Simulation summary

[DFT-r2SCAN] orthorhombic La₂MnN₃ (Immm, no. 71): energy above hull (E_hull) = 0.0 meV atom⁻¹, cohesive energy per atom = 5.52 eV per atom, mass per unit volume = 6.80 g/cm³